Computed values

Formula & Space group & Case & Theory & Result & lab value \\
\hline
CaZn2 & Imma & - & r²SCAN+rVV10 & heat of formation -0.31 eV atom⁻¹ & formation enthalpy -22.5 kcal/mol (298 K) \\
AgBiCl$_2$S & #63 & - & PBE & theoretical E$_g$^dir 1.08 eV & - \\
SSeW & #160 & sheet, 3 layers & LDA & cleaving energy 0.25 J m⁻² & - \\
ordered TlBr$_{0.5}$Cl$_{0.5}$ & #166 & - & HSE06 & theoretical E$_g$^dir 2.83 eV & - \\
TmAlSi (thulium aluminum silicide) & #63 & - & r2SCAN & heat of formation -0.66 eV atom⁻¹ & - \\
La$_2$O$_3$ (lanthanum oxide) & #12 & under -4.5% of biaxial strain in the (11-20) plane & PBEsol & lattice parameter a 6.459 Å; b lattice parameter 4.100 Å; c lattice constant 5.764 Å & - \\
KBaP & P63/mmc & - & r²SCAN+rVV10 & theoretical E$_g$^dir 1.25 eV & - \\
NaCaBi & F-43m & - & r2SCAN & crystallographic density D$_x$ 4.33 g/cm3; formation energy with respect to competing phases 12 meV atom⁻¹; cohesive energy of the solid 2.65 eV atom⁻¹ & - \\
Cs2NaBiBr6 & Fm-3m & - & r²SCAN+rVV10 & crystallographic density D$_x$ 4.46 g/cm3; formation energy with respect to competing phases 8 meV atom⁻¹; cohesive energy of the solid 2.97 eV atom⁻¹ & - \\
CrO (chromium oxide) & #66 & - & r²SCAN+U+rVV10 & largest local moment 2.85 Bohr magnetons; spontaneous magnetization 0.00 T; FM stabilisation energy against the most favourable competing order -287.3 meV per magnetic atom & - \\
ordered Cd$_{0.5}$Zn$_{0.5}$Se & #115 & - & LDA & heat of formation -0.58 eV atom⁻¹ & - \\
FeVO$_3$ (iron vanadium oxide) & #33 & - & r²SCAN+U & cell volume per atom 10.7 Å^3/atom & - \\